[LAK] SrScAs in P4/nmm: volume of the unit cell (6 atoms) = 182.4 Å³